Calculated properties

r²SCAN gives Mo2Ga2C in P63/mmc, #194 a compressive thermal stress along a per unit temperature rise in a fixed cell at 300 K of 3.5 MPa/K, a b-axis thermal pressure coefficient at 300 K of 3.5 MPa/K and a compressive thermal stress along c per unit temperature rise in a fixed cell at 300 K of 4.2 MPa/K.
r²SCAN gives AuGa in Pnma, #62 a compressive thermal stress along a per unit temperature rise in a fixed cell at 300 K of 6.1 MPa/K, a b-axis thermal pressure coefficient at 300 K of 4.8 MPa/K and a compressive thermal stress along c per unit temperature rise in a fixed cell at 300 K of 6.4 MPa/K.
r²SCAN gives cobalt monoboride in Pnma, #62 a compressive thermal stress along a per unit temperature rise in a fixed cell at 300 K of 7.4 MPa/K, a b-axis thermal pressure coefficient at 300 K of 5.8 MPa/K and a compressive thermal stress along c per unit temperature rise in a fixed cell at 300 K of 7.9 MPa/K.
r²SCAN gives ZrSi2-type hafnium disilicide a compressive thermal stress along a per unit temperature rise in a fixed cell at 300 K of 3.9 MPa/K, a b-axis thermal pressure coefficient at 300 K of 3.0 MPa/K and a compressive thermal stress along c per unit temperature rise in a fixed cell at 300 K of 3.6 MPa/K.